cubic ordered Hf0.5Zr0.5Fe2 (space group F-43m)
functional: r2SCAN
ω_p: 3.87 eV
Fermi velocity v_F (rms): 3.93 ×10⁵ m/s
λ × ρ_0: 13.6 ×10⁻¹⁶ Ω m²
spin polarisation of the current: 20 %

K2LiPt2O6 (space group C2/m)
functional: r2SCAN
ω_p: 1.10 eV
Fermi velocity v_F (rms): 1.16 ×10⁵ m/s
λ × ρ_0: 51.1 ×10⁻¹⁶ Ω m²
minimum unscreened plasma frequency: 0.29 eV
largest principal plasma frequency: 1.48 eV
ρ_0λ along the best axis: 28.5 ×10⁻¹⁶ Ω m²

orthorhombic Cs2Zn3GeAs4 (space group C222)
functional: r2SCAN+rVV10
ω_p: 0.74 eV
Fermi velocity v_F (rms): 2.54 ×10⁵ m/s
λ × ρ_0: 264 ×10⁻¹⁶ Ω m²
minimum unscreened plasma frequency: 0.23 eV
largest principal plasma frequency: 0.89 eV
ρ_0λ along the best axis: 189 ×10⁻¹⁶ Ω m²

CaNiAs2 (space group P4/nmm)
functional: r2SCAN
ω_p: 4.76 eV
Fermi velocity v_F (rms): 5.55 ×10⁵ m/s
λ × ρ_0: 13.7 ×10⁻¹⁶ Ω m²
minimum unscreened plasma frequency: 1.64 eV
largest principal plasma frequency: 5.71 eV
ρ_0λ along the best axis: 9.80 ×10⁻¹⁶ Ω m²

YZrCu4 (space group P4/mmm)
functional: r2SCAN
ω_p: 3.61 eV
Fermi velocity v_F (rms): 5.06 ×10⁵ m/s
λ × ρ_0: 20.3 ×10⁻¹⁶ Ω m²
minimum unscreened plasma frequency: 2.06 eV
largest principal plasma frequency: 4.17 eV
ρ_0λ along the best axis: 15.2 ×10⁻¹⁶ Ω m²

trigonal Ba3YPd2O9 (space group P-3m1)
functional: r2SCAN
ω_p: 1.00 eV
Fermi velocity v_F (rms): 0.96 ×10⁵ m/s
λ × ρ_0: 50.9 ×10⁻¹⁶ Ω m²
minimum unscreened plasma frequency: 0.99 eV
largest principal plasma frequency: 1.02 eV
ρ_0λ along the best axis: 46.2 ×10⁻¹⁶ Ω m²

L10 Ni2FeGa (space group I4/mmm)
functional: r2SCAN
ω_p: 6.52 eV
Fermi velocity v_F (rms): 3.81 ×10⁵ m/s
λ × ρ_0: 8.23 ×10⁻¹⁶ Ω m²
minimum unscreened plasma frequency: 6.42 eV
largest principal plasma frequency: 6.72 eV
ρ_0λ along the best axis: 7.96 ×10⁻¹⁶ Ω m²

YbCN3H3 (space group P63/m)
functional: r2SCAN
ω_p: 0.83 eV
Fermi velocity v_F (rms): 1.19 ×10⁵ m/s
λ × ρ_0: 152 ×10⁻¹⁶ Ω m²
minimum unscreened plasma frequency: 0.83 eV
largest principal plasma frequency: 0.85 eV
ρ_0λ along the best axis: 119 ×10⁻¹⁶ Ω m²

rhombohedral Ni6ZnAl8 (space group R-3)
functional: r2SCAN
ω_p: 4.95 eV
Fermi velocity v_F (rms): 6.91 ×10⁵ m/s
λ × ρ_0: 14.7 ×10⁻¹⁶ Ω m²
minimum unscreened plasma frequency: 4.28 eV
largest principal plasma frequency: 5.26 eV
ρ_0λ along the best axis: 13.1 ×10⁻¹⁶ Ω m²

Au6SiBi2 (space group Fm-3m)
functional: r2SCAN
ω_p: 6.94 eV
Fermi velocity v_F (rms): 9.99 ×10⁵ m/s
λ × ρ_0: 10.4 ×10⁻¹⁶ Ω m²

Sc2Ni6Si (space group P-3m1)
functional: r2SCAN
ω_p: 3.62 eV
Fermi velocity v_F (rms): 3.67 ×10⁵ m/s
λ × ρ_0: 15.0 ×10⁻¹⁶ Ω m²
minimum unscreened plasma frequency: 2.94 eV
largest principal plasma frequency: 4.70 eV
ρ_0λ along the best axis: 9.53 ×10⁻¹⁶ Ω m²

monoclinic TaIr2 (space group C2/m)
functional: r2SCAN
ω_p: 3.78 eV
Fermi velocity v_F (rms): 3.68 ×10⁵ m/s
λ × ρ_0: 14.3 ×10⁻¹⁶ Ω m²
minimum unscreened plasma frequency: 3.00 eV
largest principal plasma frequency: 4.16 eV
ρ_0λ along the best axis: 12.1 ×10⁻¹⁶ Ω m²